C14 Laves phase LuRu2 / r2SCAN meta-GGA (remark: the magnetic order is undecided) / total spin moment 0.21 μB/formula unit
BFePt2 (Pnma) / DFT (PBEsol) (remark: another spin order may be lower) / total spin moment 2.78 μB/formula unit
Bi2ClO4Y (P4/mmm) / r²SCAN+rVV10 / total spin moment 0.00 μB/formula unit
AlCuS4Zn2 (Pnma) / r²SCAN+rVV10 / total spin moment 0.00 μB/formula unit
FePdPt2 (Pmmm) / vdW-DF-cx (remark: another spin order may be lower) / total spin moment 3.77 μB/formula unit
Cr3IrNb2 (P6_3/mmc) / r2SCAN meta-GGA / total spin moment 0.00 μB/formula unit
B8C4Ti5V3 (R-3m) / r2SCAN meta-GGA (remark: the magnetic order is undecided) / total spin moment 0.51 μB/formula unit
As2SeSn4 (R3m) / r²SCAN+rVV10 / total spin moment 0.00 μB/formula unit
CdZn4S5 (R3m) / r2SCAN meta-GGA / total spin moment 0.00 μB/formula unit
CoCd2 (Fddd) / r2SCAN meta-GGA (remark: another spin order may be lower) / total spin moment 1.45 μB/formula unit
BiInTe (P-3m1) / r2SCAN meta-GGA / total spin moment 0.00 μB/formula unit
La2Lu4O9 (C2/m) / r2SCAN meta-GGA / total spin moment 0.00 μB/formula unit
orthorhombic O12Sc2W3 / r²SCAN+rVV10 / total spin moment 0.00 μB/formula unit
NbNi3O6 (P2_1/c) / r²SCAN+U / total spin moment 0.00 μB/formula unit
S2Sn (P4_2/mnm) / r2SCAN meta-GGA / total spin moment 0.00 μB/formula unit
As3Ca2Pd4 (I-4m2) / r2SCAN meta-GGA / total spin moment 0.00 μB/formula unit
CrLiSe2 (R-3m) / r2SCAN meta-GGA (remark: other calculations of this phase find no net moment) / total spin moment 3.0 μB/formula unit
FeNi (R-3m) / DFT-LDA / total spin moment 3.21 μB/formula unit
Cr3Li5O8 (F222) / r²SCAN+U / total spin moment 7.00 μB/formula unit
CHf2Pb (P6_3/mmc) / r2SCAN meta-GGA / total spin moment 0.00 μB/formula unit
O5Pd2Sr2 (P2_1/m) / r2SCAN meta-GGA / total spin moment 0.00 μB/formula unit
Ga2MnPd (P4/mmm) / DFT-LDA (remark: not the ground state) / total spin moment 2.03 μB/formula unit
Mn2NiPdPt2Ru2 (C2/m) / N12 (remark: another spin order may be lower) / total spin moment 5.79 μB/formula unit
MnO6SrTe (P312) / BEEF-vdW (remark: other calculations of this phase find no net moment) / total spin moment 3.00 μB/formula unit